## La0.476Nd0.524AlO3 (space group Pm-3m), random substitutional alloy
r2SCAN meta-GGA results
formation energy per atom: -3.58 eV per atom